First-principles data

With DFT-r2SCAN, we obtain for N in an interstitial position in YGe64 [P-43m, no. 215] a volume that one added N atom takes up of 10.5 Å³ and a change of the cell's net moment with one N atom added of 0.00 μB.